Q: What does r²SCAN give for the Sr-Au-In compound SrAuIn in P-62m, No. 189?
A: The mean Bader atomic volume of strontium is 19.5 Å3, the mean Bader atomic volume of gold is 32.3 Å3 and the mean Bader atomic volume of indium is 27.3 Å3.

Q: What does r²SCAN give for the La-Mn-Pt-Ga compound La<sub>2</sub>MnPt<sub>3</sub>Ga<sub>4</sub> in P-4m2, No. 115?
A: The mean Bader atomic volume of lanthanum is 21.4 Å3, the mean Bader atomic volume of manganese is 15.0 Å3, the mean Bader atomic volume of platinum is 25.4 Å3 and the mean Bader atomic volume of gallium is 15.6 Å3.

Q: What does r²SCAN give for the La-Mg-Pd-Au compound La<sub>2</sub>Mg<sub>4</sub>PdAu in Amm2, No. 38?
A: The mean Bader atomic volume of lanthanum is 27.1 Å3, the mean Bader atomic volume of magnesium is 13.3 Å3, the mean Bader atomic volume of palladium is 43.1 Å3 and the mean Bader atomic volume of gold is 43.8 Å3.

Task: estimate the r²SCAN result for the Y-Rh-Ir-Ga compound Y<sub>2</sub>RhIr<sub>3</sub>Ga<sub>4</sub> in P-4m2, No. 115.
Answer: mean Bader atomic volume of yttrium 15.3 Å3, mean Bader atomic volume of rhodium 19.3 Å3, mean Bader atomic volume of iridium 25.0 Å3 and mean Bader atomic volume of gallium 13.5 Å3

Task: estimate the r²SCAN result for barium palladium gold nitride (Ba<sub>8</sub>PdAu<sub>2</sub>N) in Cmmm, No. 65.
Answer: mean Bader atomic volume of barium 42.9 Å3, mean Bader atomic volume of palladium 50.7 Å3, mean Bader atomic volume of gold 50.1 Å3 and mean Bader atomic volume of nitrogen 22.3 Å3

Task: estimate the r²SCAN result for Sc3Ir4Al8 in Fm-3m.
Answer: mean Bader atomic volume of scandium 10.7 Å3, mean Bader atomic volume of iridium 36.6 Å3 and mean Bader atomic volume of aluminum 7.1 Å3

Q: What does r²SCAN+rVV10 give for C4H12FNO4Os in Aem2?
A: The mean Bader atomic volume of nitrogen is 7.3 Å3, the mean Bader atomic volume of hydrogen is 5.5 Å3, the mean Bader atomic volume of osmium is 10.9 Å3, the mean Bader atomic volume of carbon is 9.1 Å3, the mean Bader atomic volume of oxygen is 17.1 Å3 and the mean Bader atomic volume of fluorine is 14.7 Å3.

Task: estimate the r²SCAN result for vanadium molybdenum indium carbide (V<sub>4</sub>Mo<sub>2</sub>In<sub>3</sub>C<sub>3</sub>) in C2/c, No. 15.
Answer: mean Bader atomic volume of vanadium 10.0 Å3, mean Bader atomic volume of molybdenum 14.7 Å3, mean Bader atomic volume of indium 21.2 Å3 and mean Bader atomic volume of carbon 10.6 Å3